First-principles data

- La2MgSiO6 (R-3), at 300 K: DFT-r2SCAN frequency at which the normalised accumulated lattice thermal conductivity for 100 nm crystallites reaches 50% 137 cm⁻¹, frequency at which the normalised accumulated lattice thermal conductivity for 100 nm crystallites reaches 90% 505 cm⁻¹
- Na₅TaO₅ (C2/c), at 300 K: DFT-r2SCAN frequency at which the normalised accumulated lattice thermal conductivity for 100 nm crystallites reaches 50% 66 cm⁻¹, frequency at which the normalised accumulated lattice thermal conductivity for 100 nm crystallites reaches 90% 266 cm⁻¹
- CuScZrS4 (Imma), at 300 K: DFT-r2SCAN frequency at which the normalised accumulated lattice thermal conductivity for 100 nm crystallites reaches 50% 58 cm⁻¹, frequency at which the normalised accumulated lattice thermal conductivity for 100 nm crystallites reaches 90% 158 cm⁻¹
- Cu2SiSeS2 (Imm2), at 300 K: DFT-r2SCAN frequency at which the normalised accumulated lattice thermal conductivity for 100 nm crystallites reaches 50% 53 cm⁻¹, frequency at which the normalised accumulated lattice thermal conductivity for 100 nm crystallites reaches 90% 296 cm⁻¹
- Mg3In2Se6 (R3), at 600 K: r2SCAN+rVV10 frequency at which the normalised accumulated lattice thermal conductivity for 100 nm crystallites reaches 50% 34 cm⁻¹, frequency at which the normalised accumulated lattice thermal conductivity for 100 nm crystallites reaches 90% 94 cm⁻¹
- Na₂MnTe₂ (Ibam), at 300 K: r2SCAN+rVV10 frequency at which the normalised accumulated lattice thermal conductivity for 100 nm crystallites reaches 50% 34 cm⁻¹, frequency at which the normalised accumulated lattice thermal conductivity for 100 nm crystallites reaches 90% 73 cm⁻¹
- BiAl₂S₄ (P4/nnc), at 300 K: DFT-r2SCAN frequency at which the normalised accumulated lattice thermal conductivity for 100 nm crystallites reaches 50% 82 cm⁻¹, frequency at which the normalised accumulated lattice thermal conductivity for 100 nm crystallites reaches 90% 265 cm⁻¹
- Nb₂₁S₈ (I4/m), at 600 K: DFT-r2SCAN frequency at which the normalised accumulated lattice thermal conductivity for 100 nm crystallites reaches 50% 90 cm⁻¹, frequency at which the normalised accumulated lattice thermal conductivity for 100 nm crystallites reaches 90% 150 cm⁻¹